Computed values

1. Tl3Np2ZrS6 (space group C2/m): r2SCAN+rVV10 energy above hull 78 meV/atom, cohesive energy 4.86 eV/atom, states at Fermi level 0.28 per eV per atom, unenhanced Sommerfeld coefficient 8.0 mJ/(mol K²), density 7.44 g/cm³, formation energy with spin-orbit coupling -1.345 eV/atom
2. Ga2NiTm (space group Cmcm, #63): DFT-r2SCAN energy above hull 0.0 meV/atom, states at Fermi level 0.35 per eV per atom, unenhanced Sommerfeld coefficient 3.24 mJ/(mol K²), density 9.27 g/cm³
3. Ba2NPZn (space group P21/m, #11): r2SCAN+rVV10 vibrational entropy (50 K) 23.5 J/(mol K), vibrational entropy (100 K) 66.0 J/(mol K), vibrational entropy (200 K) 131.0 J/(mol K), vibrational entropy (298 K) 175.0 J/(mol K), vibrational entropy (600 K) 258.5 J/(mol K), vibrational entropy (1000 K) 321.5 J/(mol K)
4. AgAl5Fe4 (space group P4/mmm, #123): DFT-r2SCAN energy above hull 58 meV/atom, cohesive energy 4.12 eV/atom, states at Fermi level 0.41 per eV per atom, unenhanced Sommerfeld coefficient 9.7 mJ/(mol K²), density 5.95 g/cm³
5. LaMg2Cu2Sn2 (space group R-3m): DFT-r2SCAN energy above hull 46 meV/atom, cohesive energy 3.48 eV/atom, states at Fermi level 0.24 per eV per atom, unenhanced Sommerfeld coefficient 3.92 mJ/(mol K²), density 5.96 g/cm³, formation energy with spin-orbit coupling -0.388 eV/atom
6. Ba2CuMg2P3 (space group P63/mmc, #194): DFT-r2SCAN isochoric heat capacity (50 K) 55.2 J/(mol K), isochoric heat capacity (100 K) 117.6 J/(mol K), isochoric heat capacity (200 K) 169.6 J/(mol K), isochoric heat capacity (298 K) 184.8 J/(mol K), isochoric heat capacity (600 K) 196.0 J/(mol K), isochoric heat capacity (1000 K) 198.4 J/(mol K)
7. tetragonal hafnium(IV) oxide (HfO2): PET-OMAD-S (machine-learned potential) mean linear thermal expansion coefficient at 300 K 13.32 10⁻⁶/K, mean Grüneisen parameter at 300 K 2.405, heat capacity at constant pressure at 300 K 59.13 J/(mol K), entropy at 298.15 K 63.87 J/(mol K); vs experimental value: HfO2 (phase not stated): linear thermal expansion coefficient 6.5 10⁻⁶/K, heat capacity 60.27 J/(mol K), standard entropy 14.18 cal/(mol K) (298 K)
8. Te8VW3 (space group P-6m2, #187): PBEsol+DMFT electronic heat capacity coefficient γ 19.16 mJ/(mol K²)
9. AlLaPtSi2 (space group I4mm, #107): DFT-r2SCAN energy above hull 83 meV/atom, cohesive energy 5.39 eV/atom, states at Fermi level 0.34 per eV per atom, unenhanced Sommerfeld coefficient 4.05 mJ/(mol K²), density 7.27 g/cm³, formation energy with spin-orbit coupling -0.874 eV/atom
10. PtPdGe2Si2 (space group R-3m): PBEsol+DMFT electronic heat capacity coefficient γ 5.208 mJ/(mol K²)
11. La6NV (space group P21/m, #11): PET-OMat, harmonic, at constant volume, on a structure that the potential relaxed and DFT didn't harmonic heat capacity at 298 K by a learned potential 186.4 J/(mol K)
12. Co3Ga2Ge (space group Cmmm): DFT-r2SCAN isochoric heat capacity (50 K) 30.6 J/(mol K), isochoric heat capacity (100 K) 88.2 J/(mol K), isochoric heat capacity (200 K) 129.0 J/(mol K), isochoric heat capacity (298 K) 139.8 J/(mol K), isochoric heat capacity (600 K) 147.0 J/(mol K), isochoric heat capacity (1000 K) 148.8 J/(mol K)
13. Ba2InMg (space group Fm-3m, #225): DFT-r2SCAN energy above hull 70 meV/atom, cohesive energy 2.35 eV/atom, states at Fermi level 0.91 per eV per atom, unenhanced Sommerfeld coefficient 8.60 mJ/(mol K²), density 4.32 g/cm³
14. Pd3Cu2Ag (space group P4/mmm): DFT-r2SCAN energy above hull 14 meV/atom, cohesive energy 3.92 eV/atom, states at Fermi level 0.47 per eV per atom, unenhanced Sommerfeld coefficient 6.72 mJ/(mol K²), density 10.82 g/cm³
15. Hf2CoIr (space group P4/mmm): DFT-r2SCAN energy above hull 7 meV/atom, cohesive energy 6.88 eV/atom, states at Fermi level 0.49 per eV per atom, unenhanced Sommerfeld coefficient 4.64 mJ/(mol K²), density 15.01 g/cm³, formation energy with spin-orbit coupling -0.744 eV/atom
16. SeY2Zn (space group Cmcm, #63): DFT-r2SCAN energy above hull 0.0 meV/atom, cohesive energy 4.29 eV/atom, states at Fermi level 0.64 per eV per atom, unenhanced Sommerfeld coefficient 6.04 mJ/(mol K²), density 5.61 g/cm³